Calculated properties

## layered LiRhO2
PBEsol results
min. optical phonon freq. at Γ (imag. as negative): 149.0 cm^-1
orientationally averaged electronic relative permittivity εr,∞: 7.447
directionally averaged linear coefficient of thermal expansion (CTE) at 300 K: 15.65 10⁻⁶/K
linear thermal expansion coefficient perpendicular to the c axis at 300 K: 10.35 10⁻⁶/K
linear thermal expansion coefficient parallel to the c axis at 300 K: 26.26 10⁻⁶/K
Grüneisen parameter at 300 K: 1.720

## GaAlN2 (P3m1)
PBEsol results
min. optical phonon freq. at Γ (imag. as negative): 181.2 cm^-1
mean κ_lat (T = 300 K): 169.6 W m⁻¹ K⁻¹
κL perpendicular to c at 300 K: 192.5 W m⁻¹ K⁻¹
lattice thermal conductivity in the c direction at 300 K: 123.7 W m⁻¹ K⁻¹
direction-averaged lattice contribution to the thermal conductivity at 300 K with every element isotopically pure: 181.6 W m⁻¹ K⁻¹

## NaNCO (R3m), at 8 GPa
PBEsol results
min. optical phonon freq. at Γ (imag. as negative): 166.3 cm^-1

## anti-CdI2-type tantalum hemicarbide, at 6 GPa
rev-vdW-DF2 results
min. optical phonon freq. at Γ (imag. as negative): 131.5 cm^-1

## TaCoNiAl (P4mm)
PBEsol results
min. optical phonon freq. at Γ (imag. as negative): 141.4 cm^-1
phonon-limited basal-plane resistivity at 300 K: 18.25 μΩ-cm
c-axis electron-phonon resistivity at 300 K: 24.54 μΩ-cm
electron-phonon coupling constant λ: 0.342
electronic mean free path at T = 300 K: 6.412 nm

## antifluorite Rb2S (Fm-3m), at 4 GPa
PBEsol results
min. optical phonon freq. at Γ (imag. as negative): 102.6 cm^-1
mean κ_lat (T = 300 K): 4.695 W m⁻¹ K⁻¹
direction-averaged lattice contribution to the thermal conductivity at 300 K with every element isotopically pure: 4.737 W m⁻¹ K⁻¹

## B2 CoFe, +2% biaxial strain in the (001) plane
MEAM (force field) results
min. optical phonon freq. at Γ (imag. as negative): 275.4 cm^-1

## cubic strontium fluoride, at 12 GPa
PBE results
min. optical phonon freq. at Γ (imag. as negative): 285.5 cm^-1